DFT results

Rb$_{2}$Au$_{2}$SeS$_{5}$ (space group C2); DFT-r2SCAN; cell volume V 576.7 Å³; number of atoms in the cell 20